DFT-r2SCAN gives amorphous SiYAlOx (Si:Y:Al = 83:11:6) (remark: a learned potential made the glass) a formation energy of -3.002 eV/atom.